monoclinic Bi3RhTe in P21/m, no. 11 by r2SCAN+rVV10 -> energy above hull 105 meV/atom, cohesive energy 3.35 eV/atom, states at Fermi level 0.51 per eV per atom, unenhanced Sommerfeld coefficient 6.05 mJ/(mol K²), density 9.82 g/cm³, formation energy with spin-orbit coupling -0.106 eV/atom
monoclinic Ba6S5F in C2/m, no. 12 by r2SCAN+rVV10 -> energy above hull 53 meV/atom, cohesive energy 4.98 eV/atom, states at Fermi level 0.23 per eV per atom, unenhanced Sommerfeld coefficient 6.4 mJ/(mol K²), density 4.51 g/cm³
tetragonal Ir5Sc2GeB2 in P4/mbm, no. 127 by r2SCAN -> energy above hull 0.0 meV/atom, cohesive energy 6.84 eV/atom, states at Fermi level 0.24 per eV per atom, unenhanced Sommerfeld coefficient 5.7 mJ/(mol K²), density 14.2 g/cm³, formation energy with spin-orbit coupling -0.820 eV/atom
monoclinic Ga3PdMg3 in C2/m, no. 12 by r2SCAN -> energy above hull 11 meV/atom, cohesive energy 2.88 eV/atom, states at Fermi level 0.25 per eV per atom, unenhanced Sommerfeld coefficient 4.06 mJ/(mol K²), density 5.14 g/cm³
rhombohedral In6RhNiBa2 in R-3m, no. 166 by r2SCAN -> energy above hull 70 meV/atom, cohesive energy 3.33 eV/atom, states at Fermi level 0.24 per eV per atom, unenhanced Sommerfeld coefficient 5.6 mJ/(mol K²), density 6.98 g/cm³
hexagonal Fe3MnNb2 in P63/mmc, no. 194 by r2SCAN -> energy above hull 36 meV/atom, cohesive energy 5.05 eV/atom, states at Fermi level 0.76 per eV per atom, unenhanced Sommerfeld coefficient 10.74 mJ/(mol K²), density 8.22 g/cm³
tetragonal AuRhTa2 in P4/mmm, no. 123 by r2SCAN -> energy above hull 72 meV/atom, cohesive energy 6.47 eV/atom, states at Fermi level 0.83 per eV per atom, unenhanced Sommerfeld coefficient 7.84 mJ/(mol K²), density 16.72 g/cm³, formation energy with spin-orbit coupling -0.294 eV/atom
orthorhombic Ga4IrSr in Cmcm, no. 63 by r2SCAN -> energy above hull 83 meV/atom, cohesive energy 3.87 eV/atom, states at Fermi level 0.38 per eV per atom, unenhanced Sommerfeld coefficient 5.40 mJ/(mol K²), density 7.93 g/cm³, formation energy with spin-orbit coupling -0.483 eV/atom
Cu6GeSi in P4/mmm by r2SCAN -> energy above hull 48 meV/atom, cohesive energy 3.99 eV/atom, states at Fermi level 0.31 per eV per atom, unenhanced Sommerfeld coefficient 5.76 mJ/(mol K²), density 8.33 g/cm³
orthorhombic CoTaB in Pnma, no. 62 by r2SCAN -> energy above hull 41 meV/atom, cohesive energy 6.86 eV/atom, states at Fermi level 0.64 per eV per atom, unenhanced Sommerfeld coefficient 4.53 mJ/(mol K²), density 12.9 g/cm³, formation energy with spin-orbit coupling -0.576 eV/atom
monoclinic PuRhRbS3 in P21/m, no. 11 by r2SCAN+rVV10 -> energy above hull 120 meV/atom, cohesive energy 4.64 eV/atom, states at Fermi level 0.58 per eV per atom, unenhanced Sommerfeld coefficient 8.22 mJ/(mol K²), density 5.60 g/cm³, formation energy with spin-orbit coupling -1.380 eV/atom
tetragonal Zn2CaSi2 in I4/mmm, no. 139 by r2SCAN -> energy above hull 10 meV/atom, cohesive energy 3.21 eV/atom, states at Fermi level 0.15 per eV per atom, unenhanced Sommerfeld coefficient 1.75 mJ/(mol K²), density 4.22 g/cm³
orthorhombic Cu2BSe3 in Cmc21, no. 36 by r2SCAN -> energy above hull 28 meV/atom, cohesive energy 3.79 eV/atom, states at Fermi level 0.61 per eV per atom, unenhanced Sommerfeld coefficient 8.64 mJ/(mol K²), density 5.74 g/cm³
tetragonal Cu3AsO4 in I-42m, no. 121 by r2SCAN -> energy above hull 157 meV/atom, cohesive energy 3.96 eV/atom, states at Fermi level 0.25 per eV per atom, unenhanced Sommerfeld coefficient 4.72 mJ/(mol K²), density 5.71 g/cm³
tetragonal RhRuSr2Ge2 in P-4m2, no. 115 by r2SCAN -> energy above hull 3 meV/atom, cohesive energy 4.50 eV/atom, states at Fermi level 0.55 per eV per atom, unenhanced Sommerfeld coefficient 7.80 mJ/(mol K²), density 6.28 g/cm³
orthorhombic CuAgO2 in Pmmm, no. 47 by r2SCAN -> energy above hull 34 meV/atom, cohesive energy 3.59 eV/atom, states at Fermi level 0.44 per eV per atom, unenhanced Sommerfeld coefficient 4.16 mJ/(mol K²), density 6.62 g/cm³